DFT results

MoO3 in Pc, monoclinic, free carriers (electrons) by HSE06+SOC => Seebeck coefficient at 300 K (doping 1e+18 per cm³) -668 μV/K, Seebeck coefficient at 300 K (doping 1e+19 per cm³) -470 μV/K, Seebeck coefficient at 300 K (doping 1e+20 per cm³) -276 μV/K, Seebeck coefficient at 300 K (doping 1e+21 per cm³) -112 μV/K
Mo2GaMnNiLi3O8 in C222, orthorhombic by r²SCAN+U => volume 9.8 Å³/atom
La4Ru3 in C2/m by DFT (r2SCAN) => elastic constant (C46) -0.4 GPa
cubic LaPd3(110) deposited on cubic La2O3(110) by r²SCAN+rVV10 => shortest distance across 2.36 Å, interface dipole 1.39 eV
MoW in Amm2, orthorhombic, (010) facet, 6.7 Å film by r²SCAN+SOC => surface energy 3.38 J/m2
Fe4Ba5S11 in Pmn21, orthorhombic by hybrid DFT (HSE06) => calculated band gap 2.05 eV
Ca3Ga2P4 in C2/c, Eu on Ca's site, site 4e at 0 0.1 0.25 by r²SCAN with HSE06 band edges => transition level above valence band (+1/0) 0.17 eV, transition level below conduction band (+1/0) 1.51 eV
Ga2CuTe4 in I-42m, tetragonal, (101) facet, 15.5 Å film by HISS => work function 5.74 eV